Calculated properties

Cs2MnSe2 (Ibam); r2SCAN+rVV10 shifted to the HSE06 gap; refractive index along the a axis at 589 nm: 2.12; refractive index along the b axis at 589 nm: 2.11; refractive index for 589 nm light polarised parallel to the c-axis: 2.25